First-principles data

glassy Ta-Zr (47 at.% Zr, balance Ta) by r²SCAN (remark: a learned potential made the glass) → mass per unit volume 11.122 g/cm^3, mean number of nearest neighbours 12.503, mean bond length 3.098 Å, formation energy per atom 0.179 eV per atom